We ran rVV10 on C9H10P2 (P2_1) and found that its G_H is 2.64 GPa, its Young's modulus (Voigt–Reuss–Hill average) is 7.32 GPa and its Hill-averaged Poisson ratio is 0.386.
When carbon dioxide (CO2) (P4_2/mnm) is calculated with r2SCAN+D3(BJ), the G_H is 4.68 GPa, the Young's modulus (Voigt–Reuss–Hill average) is 12.03 GPa, the second-order elastic constant C11 is 10.72 GPa, the second-order elastic constant C12 is 7.89 GPa and the second-order elastic constant C13 is 8.26 GPa. Experiment gives CO2 (solid, Pa-3) a Young's modulus of 13.12 GPa (80 K).
We ran r2SCAN+D3(BJ) on As4C5 (R3c) (remark: doubtful: the cell is unstable against strain in DFT) and found that its G_H is 3.88 GPa, its Young's modulus (Voigt–Reuss–Hill average) is 9.87 GPa, its second-order elastic constant C11 is 10.90 GPa, its second-order elastic constant C12 is 6.17 GPa, its second-order elastic constant C13 is 3.09 GPa and its second-order elastic constant C33 is 18.33 GPa.
We ran DFT-PBEsol on Br6CeCs2 (P-3m1) (fixed Cs2CeCl6 cell) and found that its G_H is 11.99 GPa, its Young's modulus (Voigt–Reuss–Hill average) is 31.62 GPa, its second-order elastic constant C11 is 46.37 GPa, its second-order elastic constant C12 is 21.28 GPa and its second-order elastic constant C13 is 19.50 GPa.
We ran PET-OMat-S+D3(BJ) (machine-learned potential) on K2HgCl4 (C2/m) and found that its G_H is 7.47 GPa, its Young's modulus (Voigt–Reuss–Hill average) is 19.51 GPa, its Hill-averaged Poisson ratio is 0.306, its longitudinal wave velocity of the polycrystalline aggregate is 2.772 km/s, its isotropic aggregate V_S is 1.465 km/s and its θ_D from the mean sound velocity is 159.3 K.
We ran GFN1-xTB (tight binding) on Al2As6BGa3 (C2) and found that its G_H is 34.14 GPa, its Young's modulus (Voigt–Reuss–Hill average) is 87.97 GPa, its Hill-averaged Poisson ratio is 0.288 and its Vickers hardness (empirical model) is 5.155 GPa.
We ran SevenNet-l3i5 (machine-learned potential) on IrZn7 (Fm-3m) and found that its G_H is 8.93 GPa, its Young's modulus (Voigt–Reuss–Hill average) is 26.06 GPa, its second-order elastic constant C11 is 123.3 GPa, its second-order elastic constant C12 is 97.38 GPa, its second-order elastic constant C44 is 6.93 GPa and its Hill-averaged Poisson ratio is 0.459.
When Ba3N3W (Cmcm) is calculated with MACE-MPA-0 (machine-learned potential), the G_H is 21.46 GPa, the Young's modulus (Voigt–Reuss–Hill average) is 55.50 GPa, the Hill-averaged Poisson ratio is 0.293, the longitudinal wave velocity of the polycrystalline aggregate is 3.348 km/s, the isotropic aggregate V_S is 1.811 km/s and the θ_D from the mean sound velocity is 211.2 K.
We ran PET-OMat-S (machine-learned potential) on B2FeNi3 (Fmm2) and found that its G_H is 97.32 GPa, its Young's modulus (Voigt–Reuss–Hill average) is 257.9 GPa, its largest normal-mode wavenumber at the simulation cell's Brillouin-zone center is 492.4 cm^-1, its Hill-averaged Poisson ratio is 0.325, its longitudinal wave velocity of the polycrystalline aggregate is 6.865 km/s and its isotropic aggregate V_S is 3.495 km/s.
We ran PET-MAD-S 1.6 (machine-learned potential) on Ca4Mg2BiAsSb2 (Pm) and found that its G_H is 24.18 GPa, its Young's modulus (Voigt–Reuss–Hill average) is 59.90 GPa, its Hill-averaged Poisson ratio is 0.239, its longitudinal wave velocity of the polycrystalline aggregate is 4.072 km/s, its isotropic aggregate V_S is 2.385 km/s and its θ_D from the mean sound velocity is 257.0 K.
When AlIn3N6Sc2 (P3m1) is calculated with PET-MAD-S 1.6 (machine-learned potential), the G_H is 122.2 GPa, the Young's modulus (Voigt–Reuss–Hill average) is 305.9 GPa, the second-order elastic constant C11 is 384.7 GPa, the second-order elastic constant C12 is 136.3 GPa, the second-order elastic constant C13 is 96.53 GPa and the second-order elastic constant C33 is 423.7 GPa.
When BrI2K2Na (Immm) is calculated with PET-OMat-S (machine-learned potential), the G_H is 6.14 GPa, the Young's modulus (Voigt–Reuss–Hill average) is 15.76 GPa, the largest normal-mode wavenumber at the simulation cell's Brillouin-zone center is 128.8 cm^-1, the Hill-averaged Poisson ratio is 0.283, the longitudinal wave velocity of the polycrystalline aggregate is 2.604 km/s and the isotropic aggregate V_S is 1.431 km/s.
When Hf2NbC2N (Imm2) is calculated with PET-MAD-S 1.6 (machine-learned potential), the G_H is 160.4 GPa, the Young's modulus (Voigt–Reuss–Hill average) is 389.1 GPa, the Hill-averaged Poisson ratio is 0.213, the longitudinal wave velocity of the polycrystalline aggregate is 6.201 km/s, the isotropic aggregate V_S is 3.744 km/s and the θ_D from the mean sound velocity is 541.2 K.
When Zn4Cu2Ga (I4/mmm) is calculated with PET-OMat-S (machine-learned potential), the G_H is 19.57 GPa, the Young's modulus (Voigt–Reuss–Hill average) is 54.08 GPa, the second-order elastic constant C11 is 77.86 GPa, the second-order elastic constant C12 is 73.16 GPa, the second-order elastic constant C13 is 71.82 GPa and the second-order elastic constant C33 is 105.3 GPa.
We ran PET-MAD-S 1.6+D3(BJ) (machine-learned potential) on Nb2S10Sn3 (C2/m) and found that its G_H is 24.22 GPa, its Young's modulus (Voigt–Reuss–Hill average) is 58.91 GPa and its Hill-averaged Poisson ratio is 0.216.
We ran EAM (force field) on MoWFe6 (C2/m) (2 + 2 superlattice) and found that its G_H is 90.85 GPa, its Young's modulus (Voigt–Reuss–Hill average) is 237.9 GPa, its Hill-averaged Poisson ratio is 0.310, its longitudinal wave velocity of the polycrystalline aggregate is 5.686 km/s, its isotropic aggregate V_S is 2.986 km/s and its θ_D from the mean sound velocity is 428.1 K.